DFT results

At the DFT (r2SCAN) level, BaScCo4P4 (space group P4/mmm) shows an energy above hull of 22 meV/atom, a cohesive energy of 4.76 eV/atom, a states at Fermi level of 0.45 per eV per atom, an unenhanced Sommerfeld coefficient of 10.5 mJ/(mol K²) and a density of 5.91 g/cm³.
According to DFT (r2SCAN), YFe2AsN (space group Cmcm) has an energy above hull of 27 meV/atom, a cohesive energy of 5.02 eV/atom, a states at Fermi level of 0.27 per eV per atom, an unenhanced Sommerfeld coefficient of 3.15 mJ/(mol K²) and a density of 6.83 g/cm³.